formula	space group	theory	hole eff. mass (directional harmonic avg.) [m_0]
tetragonal AlGaP<sub>2</sub>	P-4m2, #115	BLYP	0.282